Calculated properties

* NaZnPO4 (Cmcm, no. 63): DFT (PBEsol) cell volume (28 atoms) 327.9 Å³
* Ga4Al3P3As4 (R3m, no. 160): DFT (PBE) cell volume (hexagonal axes) 942.2 Å³, number of atoms in the cell 42, volume per atom 22.43 Å³
* ScTiSi (I4/mmm): DFT (r2SCAN) cell volume 219.2 Å³, number of atoms in the cell 12
* K2LiIrCl6 (I4/m, no. 87): HSE12s cell volume (Z = 2) 471.4 Å³
* Mg4SSe3 (Cm, no. 8): DFT (r2SCAN) cell volume 405.6 Å³, number of formula units Z 2
* HfTiReAu (P4/nmm, no. 129): DFT (r2SCAN) cell volume (Z = 2) 136.6 Å³
* AgGaTe2 (Ama2): PET-OMat-S (machine-learned potential) cell volume 1027 Å³, number of atoms in the cell 32, volume per atom 32.09 Å³
* Na2Li2HfO4 (P-1, no. 2): DFT (r2SCAN) cell volume (Z = 1) 106.1 Å³
* K3ScH2F4 (C2/m): PET-MAD-S 1.6 (machine-learned potential) cell volume (20 atoms) 350.5 Å³, volume per atom 17.52 Å³
* SnSi2CGe2 (Imm2, no. 44): PET-MAD-S 1.6 (machine-learned potential) cell volume (Z = 2) 228.2 Å³, volume per atom 19.02 Å³
* Pb2SnSSe2 (Immm, no. 71): r²SCAN+rVV10 cell volume (Z = 2) 327.7 Å³
* FeNiP (P4/nmm, no. 129): DFT (r2SCAN) cell volume (6 atoms) 68.28 Å³, volume per atom 11.38 Å³
* spinel ZnAl2S4: DFT (r2SCAN) cell volume 1005 Å³, number of atoms in the cell 56
* Y4P2Se3 (P-6m2): DFT (PBE) cell volume 243.1 Å³, number of formula units Z 1
* Na4SrAs2 (R-3m): DFT (r2SCAN) cell volume (hexagonal axes, 21 atoms) 533.0 Å³
* BaSrHfSnO6 (P42/m): DFT (PBE) cell volume (Z = 2) 285.3 Å³